First-principles data

At the DFT (r2SCAN) level, orthorhombic Ge3HoNi in No. 65 (remark: metallic, and in good metals electrons carry most of the heat) shows an electronic thermal conductivity from the Wiedemann–Franz law at room temperature of 25 W/m·K, a bulk-to-shear modulus ratio of 1.61, a longitudinal wave velocity of 4.89 km s⁻¹, a transverse speed of sound of 2.85 km s⁻¹, a Debye velocity of 3.16 km s⁻¹, a Debye temperature of 362 K and a κ_min of 0.87 W/m·K.
According to DFT (r2SCAN), tetragonal Ni6SbSi in No. 123 (remark: metallic, and in good metals electrons carry most of the heat) has an electronic contribution to the thermal conductivity (WF law, PBEsol, 300 K) of 34 W/m·K, a bulk-to-shear modulus ratio of 2.30, a longitudinal wave velocity of 6.03 km s⁻¹, a transverse speed of sound of 3.17 km s⁻¹, a Debye velocity of 3.54 km s⁻¹, a Debye temperature of 467 K and a κ_min of 1.4 W/m·K.
At the DFT (r2SCAN) level, Sc5PS4 in Immm (remark: metallic, and in good metals electrons carry most of the heat) shows an electronic thermal conductivity from the Wiedemann–Franz law at room temperature of 28 W/m·K, a bulk-to-shear modulus ratio of 1.66, a longitudinal wave velocity of 7.28 km s⁻¹, a transverse speed of sound of 4.21 km s⁻¹, a Debye velocity of 4.67 km s⁻¹, a Debye temperature of 532 K and a κ_min of 1.3 W/m·K.
According to r2SCAN+rVV10, trigonal Se3SrY2 in No. 164 (remark: metallic, and in good metals electrons carry most of the heat) has a Wiedemann–Franz estimate of the electron thermal conductivity in r2SCAN at room temperature of 9.9 W/m·K, a bulk-to-shear modulus ratio of 2.04, a longitudinal wave velocity of 4.61 km s⁻¹, a transverse speed of sound of 2.51 km s⁻¹, a Debye velocity of 2.80 km s⁻¹, a Debye temperature of 283 K and a κ_min of 0.62 W/m·K.
At the DFT (r2SCAN) level, CHf2In MAX phase (remark: metallic, and in good metals electrons carry most of the heat) shows an electronic thermal conductivity from the Wiedemann–Franz law at room temperature of 59 W/m·K, a bulk-to-shear modulus ratio of 1.38, a longitudinal wave velocity of 4.90 km s⁻¹, a transverse speed of sound of 2.98 km s⁻¹, a Debye velocity of 3.29 km s⁻¹, a Debye temperature of 376 K and a κ_min of 0.89 W/m·K. Measurements on CHf2In (P63/mmc) find a Debye temperature of 330 K (211 MAX phase, calorimetric).
At the DFT (r2SCAN) level, TaSiAs in P4/nmm (remark: metallic, and in good metals electrons carry most of the heat) shows an electronic thermal conductivity from the Wiedemann–Franz law at room temperature of 17 W/m·K, a bulk-to-shear modulus ratio of 1.55, a longitudinal wave velocity of 5.68 km s⁻¹, a transverse speed of sound of 3.34 km s⁻¹, a Debye velocity of 3.70 km s⁻¹, a Debye temperature of 437 K and a κ_min of 1.1 W/m·K.
According to DFT (r2SCAN), Fe2P-type Pd2Si (remark: metallic, and in good metals electrons carry most of the heat) has an electronic thermal conductivity from the Wiedemann–Franz law at room temperature of 33 W/m·K, a bulk-to-shear modulus ratio of 3.64, a longitudinal wave velocity of 5.27 km s⁻¹, a transverse speed of sound of 2.36 km s⁻¹, a Debye velocity of 2.67 km s⁻¹, a Debye temperature of 328 K and a κ_min of 0.95 W/m·K. When it is measured, the Debye temperature is 337 K (calorimetric, low-temperature specific heat).
According to DFT (r2SCAN), hexagonal PuSi2 in No. 191 (remark: metallic, and in good metals electrons carry most of the heat) has an electronic contribution to the thermal conductivity (WF law, PBEsol, 300 K) of 15 W/m·K, a bulk-to-shear modulus ratio of 1.52, a longitudinal wave velocity of 4.62 km s⁻¹, a transverse speed of sound of 2.73 km s⁻¹, a Debye velocity of 3.03 km s⁻¹, a Debye temperature of 339 K and a κ_min of 0.79 W/m·K.